According to r2SCAN+rVV10, Cs2Np2PuTe6 (#12) has a formation energy from the elements of -1.4 eV atom⁻¹.

As measured, CuGaTe2 (I-42d) has a formation enthalpy of -168.2 kJ/mol, or -0.4358 eV/atom. According to r2SCAN, chalcopyrite copper gallium telluride has a formation energy from the elements of -0.3 eV atom⁻¹.

At the PBEsol level, Li2ScSbS4 (#10) shows a formation energy from the elements of -1.3 eV atom⁻¹.

At the PBE+U level, LaVI5O16 (#14) shows a formation energy from the elements of -1.3 eV atom⁻¹.

According to r2SCAN+rVV10, RbTlGe2Cl6 (#15) has a formation energy from the elements of -1.3 eV atom⁻¹.